{"formula": "tetragonal LaPdCuAl2", "sg": "P4/nmm", "xc": "DFT-r2SCAN", "d_NN(Pd–Al) [Å]": 2.52, "d_NN(Cu–Al) [Å]": 2.53, "d_NN(La–Cu) [Å]": 3.26}
{"formula": "rhombohedral V2CS2", "sg": "R-3m", "xc": "r2SCAN+rVV10", "d_NN(V–C) [Å]": 2.07, "d_NN(V–S) [Å]": 2.35}
{"formula": "hexagonal Sr2Ir7In12", "sg": "P-6", "xc": "DFT-r2SCAN", "d_NN(Ir–In) [Å]": 2.68, "d_NN(Sr–In) [Å]": 3.38, "d_NN(Sr–Ir) [Å]": 3.41}
{"formula": "cubic Mo6PtGe", "sg": "Pm-3", "xc": "DFT-r2SCAN", "nearest-neighbour Mo–Mo distance [Å]": 2.44, "d_NN(Mo–Ge) [Å]": 2.76, "d_NN(Mo–Pt) [Å]": 2.78}
{"formula": "orthorhombic Sc2ZrFe", "sg": "Cmcm", "xc": "DFT-r2SCAN", "d_NN(Zr–Fe) [Å]": 2.58, "d_NN(Sc–Fe) [Å]": 2.71}
{"formula": "monoclinic C7H10N6O8", "sg": "C2/c", "xc": "r2SCAN+rVV10", "d_NN(H–N) [Å]": 1.02, "d_NN(H–O) [Å]": 1.02, "d_NN(C–O) [Å]": 1.22, "d_NN(C–N) [Å]": 1.30}
{"formula": "La3Zn2Si4", "sg": "C2/m", "xc": "DFT-r2SCAN", "nearest-neighbour Si–Si distance [Å]": 2.38, "d_NN(Zn–Si) [Å]": 2.39, "d_NN(La–Si) [Å]": 3.21}
{"formula": "triclinic C15H9F5N2O2SSe", "sg": "P-1", "xc": "r2SCAN+rVV10", "d_NN(C–H) [Å]": 1.08, "d_NN(O–N) [Å]": 1.23, "d_NN(C–N) [Å]": 1.30, "nearest-neighbour C–C distance [Å]": 1.37, "d_NN(S–F) [Å]": 1.60, "d_NN(C–Se) [Å]": 1.84}
{"formula": "monoclinic Y4BBr6", "sg": "C2/c", "xc": "r2SCAN+rVV10", "d_NN(Y–B) [Å]": 2.51, "d_NN(Y–Br) [Å]": 2.75}
{"formula": "orthorhombic ScFeGa2", "sg": "Cmcm", "xc": "DFT-r2SCAN", "d_NN(Fe–Ga) [Å]": 2.45, "d_NN(Sc–Fe) [Å]": 2.81}
{"formula": "monoclinic AgP3O8", "sg": "C2/m", "xc": "DFT-r2SCAN", "d_NN(P–O) [Å]": 1.47, "d_NN(Ag–O) [Å]": 2.21}
{"formula": "tetragonal SrAgSeF", "sg": "P4/nmm", "xc": "DFT-r2SCAN", "d_NN(Sr–F) [Å]": 2.49, "d_NN(Ag–Se) [Å]": 2.78}
{"formula": "hexagonal Zr2TaAlB8", "sg": "P6/mmm", "xc": "DFT-r2SCAN", "nearest-neighbour B–B distance [Å]": 1.79, "d_NN(Al–B) [Å]": 2.40, "d_NN(Ta–B) [Å]": 2.43, "d_NN(Zr–B) [Å]": 2.51}
{"formula": "monoclinic SrRhF5", "sg": "P2_1/c", "xc": "DFT-r2SCAN", "d_NN(Rh–F) [Å]": 1.95, "d_NN(Sr–F) [Å]": 2.45}
{"formula": "PrPdSi", "sg": "P21/c", "xc": "DFT-r2SCAN", "nearest-neighbour Si–Si distance [Å]": 2.37, "d_NN(Pd–Si) [Å]": 2.44, "d_NN(Pr–Pd) [Å]": 3.01}
{"formula": "monoclinic Ag4SiSe4", "sg": "Cm", "xc": "DFT-r2SCAN", "d_NN(Si–Se) [Å]": 2.30, "d_NN(Ag–Se) [Å]": 2.70}